Calculated properties

Calculations on Cr4NiSb5 (C2) with r2SCAN meta-GGA yield a volume of the conventional unit cell of 818.0 Å³ and a number of atoms in the cell of 40.
Calculations on KNO₃ (R32, rhombohedral) with SevenNet-0 (machine-learned potential) yield a volume of the unit cell (hexagonal axes, Z = 3) of 273.4 Å³.
Calculations on C₃Ta₅Zr (P3m1, trigonal) with r2SCAN meta-GGA yield a cell volume (Z = 1) of 128.3 Å³.
Calculations on Fe₆Ni₄PdPt₃ (P1, triclinic) with EAM (force field) yield a unit-cell volume (Z = 1) of 167.0 Å³.
With rVV10, we obtain for CSe₂ (Pna2₁, orthorhombic) a unit cell volume (Z = 4) of 345.4 Å³.
With r2SCAN meta-GGA, we obtain for KNaS2O5 (P21/m) a cell volume V of 322.2 Å³, a number of atoms in the cell of 18 and a volume per atom of 17.90 Å³.
With OFR2, we obtain for LiCoSe2 (R-3m) a volume of the unit cell (hexagonal axes) of 196.8 Å³ and a number of atoms in the cell of 12.
Calculations on MnP-type NiSi with AM05 yield a volume of the unit cell (Z = 4) of 93.81 Å³.
With PET-OMat-S (machine-learned potential), we obtain for AsGa₃Sb₂ (Cmc2₁, orthorhombic) a conventional cell volume (24 atoms) of 669.0 Å³.
Calculations on GeIr (Pnma, orthorhombic) with PET-MAD-S 1.6 (machine-learned potential) yield a volume of the conventional unit cell of 125.7 Å³ and a number of atoms in the cell of 8.
With r2SCAN+D3(BJ), we obtain for W3PtS5Se3 (P3m1) a volume of the conventional unit cell of 229.2 Å³, a number of atoms in the cell of 12 and a volume per atom of 19.10 Å³.
Calculations on CoMo₃ (Pm3̄n, cubic) with DFT-LDA (remark: doubtful) yield a cell volume (8 atoms) of 110.7 Å³.
Calculations on ordered Hf₀.₈Zr₀.₂S₂ (C2/m, monoclinic) with PET-MAD-S 1.6+D3(BJ) (machine-learned potential) yield a unit cell volume (30 atoms) of 672.9 Å³.
Calculations on La4Lu2O9 (P-3m1) with DFT (PBEsol) yield a unit cell volume of 222.2 Å³ and a number of formula units Z of 1.
With rMS-RPBEl, we obtain for BiLi₂ScTe₄ (P2/m, monoclinic) a unit-cell volume of 228.0 Å³ and a number of atoms in the cell of 8.
Calculations on La₃Si₅Y₂ (P6₃/mmc, hexagonal) with r2SCAN meta-GGA yield a unit cell volume (Z = 2) of 562.6 Å³.